Calculated properties

## Mn6As2Se3 in R3m, #160
r²SCAN+rVV10 results
cell volume (hexagonal axes, Z = 3): 679.5 Å³

## tricesium arsenide in P63/mmc, #194
PET-OMat-S (machine-learned potential) results
remark: doubtful: it relaxed to a cell whose proportions differ from the given one's by over 8%
cell volume (Z = 2): 440.6 Å³

## Cs4GaBr5 in I4, #79
GGA-PBEsol results
cell volume (Z = 2): 862.1 Å³

## CaIrAs in P213, #198
r²SCAN results
cell volume (12 atoms): 259.7 Å³
volume per atom: 21.64 Å³

## BaCaTi2O6 in P4/mmm, #123
GGA-PBEsol results
cell volume: 119.4 Å³
number of atoms in the cell: 10

## Ni2PdSnO5 in Pm, #6
r²SCAN+U+rVV10 results
cell volume: 780.5 Å³
number of formula units Z: 8

## Cu3PdN in Pm-3m
GGA-PBEsol results
cell volume (5 atoms): 55.91 Å³
volume per atom: 11.18 Å³

## YPd2Cd3 in P6/mmm, #191
GGA-PBE results
cell volume (Z = 1): 126.5 Å³

## Ca2V2S3O3 in Fmm2, #42
GGA-PBEsol results
remark: not the ground state
cell volume (Z = 4): 591.7 Å³

## CuAl3As2Se2 in P-4m2, #115
r²SCAN results
cell volume (Z = 1): 177.8 Å³

## W2RuAg in P4/mmm, #123
r²SCAN results
cell volume: 61.30 Å³
number of formula units Z: 1

## Mg2ZrAu in I4/mmm, #139
GGA-PBEsol results
cell volume (Z = 4): 314.3 Å³

## germanium(IV) oxide in Ibam, #72
r²SCAN results
cell volume: 557.6 Å³
number of atoms in the cell: 36
volume per atom: 15.49 Å³

## Re2Zn in I4/mmm, #139
GGA-PBEsol results
cell volume: 84.79 Å³
number of atoms in the cell: 6
volume per atom: 14.13 Å³

## MgZnHgO3 in P2/m
GGA-PBEsol results
cell volume: 142.3 Å³
number of atoms in the cell: 12

## cubic double perovskite strontium chromium rhenium oxide
GGA-PBEsol results
remark: doubtful
cell volume: 468.4 Å³
number of formula units Z: 4

## Zr5Al6C9 in R-3m, #166
r²SCAN results
cell volume (hexagonal axes, Z = 3): 726.6 Å³

## La5Y3Bi4As2Te2 in Cm, #8
HSE results
cell volume (Z = 2): 1026 Å³

## TiPd2 in I4/mmm, #139
r²SCAN+SOC results
cell volume: 91.33 Å³
number of formula units Z: 2

## Mg2ZnO3 in Cc, #9
rigid-ion Morse (force field) results
cell volume (Z = 4): 287.2 Å³

## SrCdSi in I-4m2, #119
TM results
cell volume (Z = 4): 310.9 Å³

## Na2LiS3 in Amm2, #38
PBEsol+D3(BJ) results
cell volume: 453.5 Å³
number of atoms in the cell: 24
volume per atom: 18.90 Å³

## C6H6BFO2 in P21/c
r²SCAN+rVV10 results
cell volume: 585.0 Å³
number of atoms in the cell: 64
volume per atom: 9.140 Å³

## CdZnTe2 in R3m, #160
optB88-vdW results
cell volume (hexagonal axes, 12 atoms): 396.4 Å³